Computed values

formula  space group  functional  mean free path of electrons at 300 K [nm]
GeSc5Se5  C2/m, monoclinic  phonons alone in PBEsol, at 300 K  12.6
cubic perovskite CaH3Ni  -  phonons alone in PBEsol, at 300 K  55.5
SmNi2As2  I4/mmm  phonons alone in PBEsol, at 300 K  6.2